Simulation summary

CaIr4Ga2 in P42/mnm, #136 | DFT (r2SCAN) | crystallographic density Dx: 13.62 g/cm3 | atomization energy per atom: 5.62 eV/atom | density of states at the Fermi energy: 0.91 per eV per atom